LiCu4Sn in F-43m; r2SCAN; unit cell volume 331.4 Å³; number of formula units Z 4; volume per atom 13.81 Å³